DFT results

AlSiAsSe [P3m1, trigonal] by r2SCAN+rVV10 shifted to the HSE06 gap => RI (long-wavelength limit) 2.80, high-frequency dielectric constant ε_∞ 7.83, index of refraction at 589 nm 3.09, Δn (long-wavelength limit) 0.250, refractive-index anisotropy at 589 nm 0.277, direct absorption onset at α = 1 μm⁻¹ 2.52 eV
BeZn3Te4 [P-43m, cubic] by HSE06 => calculated electronic band gap 2.73 eV
langasite-type SnGa5La3O14 by DD-RSH-CAM with spin-orbit coupling => calculated electronic band gap 6.60 eV; vs lab value: band gap = 4.6 eV (langasite family)
PtNi (001) [Pmma, orthorhombic] by r²SCAN => vacuum work function 4.87 eV
AlInSe2 [Cc, monoclinic] by LDA (remark: doubtful: it relaxed to a cell whose proportions differ from the given one's by over 8%) => formation energy per atom -0.62 eV/atom
TaMoSi2 [R-3m] by PET-MAD-S 1.6 (machine-learned potential) => softest optical mode frequency at q = 0 (negative if unstable) 70.67 1/cm
C11H11N3O2S [P-1] by r2SCAN+rVV10 => average Bader volume per C atom 10.0 Å³, average Bader volume per H atom 6.1 Å³, average Bader volume per O atom 18.5 Å³, average Bader volume per N atom 14.8 Å³, average Bader volume per S atom 5.6 Å³
PdRuAs6 [C2/m, monoclinic] by r²SCAN => worst-axis ρ_0λ 591 ×10⁻¹⁶ Ω m²
Ba3Si6O9N4 [P3, trigonal] by r²SCAN => max. phonon frequency 1105 1/cm, highest longitudinal-optic mode frequency at the Brillouin zone centre 1105 1/cm, mean phonon frequency 484 1/cm, Debye temperature from the mean phonon frequency 929 K, largest frequency gap in the phonon band structure 114 1/cm, zero-point energy correction 90.1 meV/atom
La2Pd4ZnP3 [P-4m2] by r²SCAN => L* 71, color coordinate a* 5, b* 2, chroma in the CIE L*a*b* colour space 5
IrPdLaO6 [P-31c, trigonal] by r²SCAN => slope of E_g versus pressure 0.0 meV/GPa, calculated V(dE_g/dV) -0.01 eV, calculated a_V (lowest direct gap) -0.99 eV, d(log moment)/d(log volume) 0.27, incompressibility K 142 GPa
Zn2SrSb2 [Pnma, orthorhombic] by r2SCAN+rVV10 => energy above the convex hull 18 meV/atom, energy of cohesion 2.76 eV/atom, crystal density 5.90 g/cc, heat of formation with spin-orbit effects included -0.574 eV/atom
NiRuHfSi2 (100) [I-4m2, tetragonal], 7.6 Å thin film by LDA => calculated electronic band gap 0.00 eV
CaAg6O8 [Fm-3m] by r²SCAN => formation energy per atom -0.57 eV/atom
silicon disulfide (SiS2) [P21/c, monoclinic], electrons by HSE06 + spin-orbit coupling => Seebeck coefficient S at T = 600 K and doping concentration 1e+18 cm⁻³ -563 uV/K, Seebeck coefficient S at T = 600 K and doping concentration 1e+19 cm⁻³ -369 uV/K, Seebeck coefficient S at T = 600 K and doping concentration 1e+20 cm⁻³ -206 uV/K, Seebeck coefficient S at T = 600 K and doping concentration 1e+21 cm⁻³ -108 uV/K
Ga5AgY [P4/mmm, tetragonal] by r²SCAN (remark: metallic, and in good metals electrons carry most of the heat) => bulk/shear modulus ratio 2.63, speed of sound (longitudinal) 4.04 km/s, S-wave velocity V_S 2.03 km/s, Debye velocity 2.28 km/s, Debye temp. 252 K, minimum phonon thermal conductivity 0.63 W/m·K
P63mc BeO(10-10)/P4/mmm TiAl(001) interface by r2SCAN+rVV10 (remark: this method missed its lab check) => bulk static ε_zz of the film material (z along the film normal) 6.71, optical dielectric constant of the film's bulk crystal along the film normal 2.95
ZnAgCaSr [F-43m, cubic] by r²SCAN => Im ε_inter at ħω = 3 eV 6.8, Im ε_inter at ħω = 5 eV 3.9
Co2PtPdCuSi [P-4m2], 4 + 4 superlattice by BEEF-vdW (remark: doubtful: it includes the strain energy of another functional's geometry) => formation energy per atom 0.08 eV/atom
Mn2ZrB2 [I4/mmm, tetragonal] by PBEsol+DMFT => maximum dynamically screened moment of a d shell in the paramagnetic state 1.175 Bohr magnetons, largest instantaneous d-electron local moment 2.232 Bohr magnetons
open-framework silicon (Si24) [Cmcm, orthorhombic], +1% equibiaxial strain in (010) by r²SCAN => softest optical mode frequency at q = 0 (negative if unstable) 61.55 1/cm
NaMnSn2Cl8 [P2/m] by r2SCAN+U+rVV10 => principal component of the electric field gradient at the sodium site -0.37 ×10²¹ V/m², sodium electric field gradient (EFG) asymmetry parameter 0.40, magnitude of the Na quadrupole coupling constant 0.932 MHz, position of the highest-frequency peak in the sodium NQR spectrum 0.478 MHz, principal component of the electric field gradient at the manganese site 1.06 ×10²¹ V/m², manganese electric field gradient (EFG) asymmetry parameter 0.58
Ta3SbP6O24 [R3, rhombohedral] by r²SCAN => effective hole mass parallel to the ab plane 12 m0, hole effective mass along [001] 12 m0
SrAlSiN3 [Cc], temperature: 600, bands: hse06, carriers: holes, doping: 19 by r2SCAN's bands fitted to HSE06's (with spin-orbit coupling) => electronic band gap used (HSE06 hybrid functional, spin-orbit effects included) 4.60 eV